Calculated properties

Crystal; Symmetry; Theory; Result
Ge2Si3C3; P3m1; DFT-HSE06; unit cell volume (Z = 1) 102.0 Å³
NbMoS4; Pmma; GFN1-xTB (tight binding); "cell volume 203.2 Å³; number of atoms in the cell 12"
IrPd2; Pnma; PET-OMat-S (machine-learned potential); "volume of the conventional unit cell (12 atoms) 179.9 Å³; volume per atom 14.99 Å³"
GaNbS2Se2; Pm; optB88-vdW; "unit-cell volume 141.0 Å³; number of formula units Z 1"
CoB; I41/amd; DFT-PBE; "unit cell volume (16 atoms) 125.1 Å³; volume per atom 7.820 Å³"
CuSnSbTe; R3m; DFT-HSE06; "unit-cell volume (hexagonal axes, 12 atoms) 362.9 Å³; volume per atom 30.24 Å³"
LaFe2SiB; I4mm; DFT-r2SCAN; volume of the conventional unit cell (Z = 2) 155.2 Å³
MgRhSb; F-43m; DFT (LDA); "unit cell volume 231.0 Å³; number of formula units Z 4; volume per atom 19.25 Å³"
Hf4CoGa3; Pmm2; PET-OMat-S (machine-learned potential); "unit cell volume 145.0 Å³; number of formula units Z 1"
Zr7In; Fm-3m; DFT-r2SCAN; "volume of the unit cell 735.7 Å³; number of atoms in the cell 32"
MgZnSe2; P3m1; DFT-r2SCAN; "cell volume (4 atoms) 97.97 Å³; volume per atom 24.49 Å³"
LaZrNO2; Pmma; DFT-PBE; "unit cell volume (10 atoms) 146.1 Å³; volume per atom 14.61 Å³"